α-PbO2-type SnO2 (Pbcn)
functional: r²SCAN+rVV10
total magnetic moment per formula unit: 0.00 μB